Calculated properties

Formula; Space group; System; Functional; Phonon thermal conductivity along the a axis [W m-1 K-1]; b-axis lattice thermal conductivity [W m-1 K-1]; Phonon thermal conductivity parallel to c [W m-1 K-1]
trigonal Cs2PtC2; P-3m1, No. 164; temp. 300 K; DFT-r2SCAN; 1.1; 1.1; 15